Simulation summary

Q: What does the study of doping limits (r²SCAN, against HSE06's band edges) give for chalcopyrite MgGeP2?
A: The p-type doping limit above the valence-band top is 0.39 eV and the n-type doping limit below the conduction-band bottom is 0.18 eV.